Ga$_4$ScV$_2$ (I4/mmm, No. 139), (110) surface, outermost layer ScGa$_2$, subsurface Ga; DFT (r2SCAN); work function: 4.09 eV
Br$_2$Na$_7$S (P4/mmm, No. 123), (103) surface; r²SCAN+rVV10; work function: 2.17 eV
C$_2$SiV$_4$ (Cmcm, No. 63), (130) surface, outermost layer Si, subsurface V; DFT (r2SCAN); work function: 4.47 eV
HfMoN$_2$ (Pnma, No. 62), (100) surface, 5.4 Å slab; DFT (r2SCAN); work function: 4.52 eV
BaMg$_2$Sn$_2$ (P4/nmm, No. 129), (100) surface, outermost layer BaMg$_2$Sn$_2$, subsurface BaMg$_2$Sn$_2$; DFT (r2SCAN); work function: 3.46 eV
CoErGa$_5$ (P4/mmm, No. 123), (101) surface, outermost layer half a layer of Er, subsurface Ga; DFT (r2SCAN); work function: 3.67 eV
GaGe$_2$Ru$_3$ (P4/mmm, No. 123), (103) surface; DFT (r2SCAN); work function: 4.77 eV
CuEu$_2$O$_{14}$S$_2$Te$_2$ (P$\bar{1}$, No. 2), (010) surface, outermost layer O, subsurface O and EuSO$_2$Te; DFT (r2SCAN); work function: 6.71 eV
D0a Ni$_3$Ta, (010) surface, outermost layer TaNi, subsurface 2 Ni; DFT (r2SCAN); work function: 3.79 eV
NO$_5$Sc$_6$ (Pmmm, No. 47), (103) surface; DFT (r2SCAN); work function: 2.34 eV
C$_2$OTi$_6$ (P4$_2$/mnm, No. 136), (001) surface, 4.6 Å slab; DFT (PBEsol); work function: 3.59 eV
CoSiZr (Pnma, No. 62), (100) surface, outermost layer Co, subsurface Si; DFT (r2SCAN); work function: 4.84 eV
Ru$_4$SiTi$_3$ (R$\bar{3}$m, No. 166), (11$\bar{2}$3) surface; DFT (r2SCAN); work function: 4.13 eV
Sc2AsP (I41/amd), (001) surface; DFT (r2SCAN); work function: 4.40 eV
PdPt$_7$S$_8$ (P$\bar{4}$, No. 81), (120) surface; DFT (r2SCAN); work function: 5.54 eV
A15 AuV$_3$ (Pm$\bar{3}$n, No. 223), (110) surface, outermost layer half a layer of Au, subsurface V; DFT (r2SCAN); work function: 4.22 eV
HfRhSi (Pnma), (210) surface; DFT (r2SCAN); work function: 4.46 eV
AlGe$_5$NiY$_2$ (Amm2, No. 38), (110) surface, nonmagnetic calculation; DFT (r2SCAN); work function: 3.92 eV
C15 Al$_2$Ca, (111) surface, outermost layer half a layer of Al, subsurface Ca; DFT (r2SCAN); work function: 2.79 eV
C$_3$V$_2$Zr$_2$ (C2/m, No. 12), (100) surface, outermost layer Zr, subsurface V; DFT (r2SCAN); work function: 4.35 eV
NdRh3Si2 (Imma, No. 74), (1 0 1)-oriented surface, Rh-terminated, with 2 Si beneath; DFT (r2SCAN); work function: 4.40 eV
HfAs2 (Pnma), (100) surface, ending in As over As and Hf; DFT (r2SCAN); work function: 4.87 eV
GaInO$_2$ (R$\bar{3}$m, No. 166), (10$\bar{1}$1) surface, outermost layer half a layer of In, subsurface O; DFT (r2SCAN); work function: 4.86 eV
ScNi2Si2 (I4/mmm), (001) surface, ending in half a plane of Sc over Si; DFT (r2SCAN); work function: 3.36 eV
Co3Ni (Pm-3m), (111) surface, 8.0 Å film; DFT (LDA); work function: 5.15 eV
Ir$_2$O$_6$Y (P$\bar{3}$1m, No. 162), (11$\bar{2}$0) surface, 7.8 Å slab; DFT (r2SCAN) (remark: not the ground state); work function: 5.40 eV
BaCaZn (P4/nmm, No. 129), (110) surface, 5.4 Å slab; BEEF-vdW; work function: 2.73 eV
SiZr$_3$ (P4$_2$/n, No. 86), (001) surface, outermost layer Zr, subsurface Zr and ZrSi; DFT (r2SCAN); work function: 3.25 eV
LaSn$_2$ (Cmmm, No. 65), (001) surface, outermost layer La$_2$Sn, subsurface 3 Sn; DFT (r2SCAN); work function: 2.99 eV
Magnéli phase O$_{15}$V$_8$, (011) surface, outermost layer O, subsurface O, O, 2 O and V; DFT (r2SCAN); work function: 5.31 eV
CoSiV$_6$ (Pm$\bar{3}$, No. 200), (211) surface; DFT (r2SCAN); work function: 3.92 eV
In8Al (I4/mmm), (100) surface, 10.1 Å film; hybrid DFT (HSE06); work function: 3.80 eV